Simulation summary

Within the Bethe-Salpeter equation (on r2SCAN's bands), aragonite-type lead carbonate is found to have a binding energy of the lowest singlet exciton by the Bethe-Salpeter equation of 0.455 eV, a height of the lowest singlet exciton above the lowest triplet of 102.7 meV, a separation of the lowest singlet from the first that isn't dark of 0.000 meV and a height of the first bright exciton above the lowest singlet of 276 meV.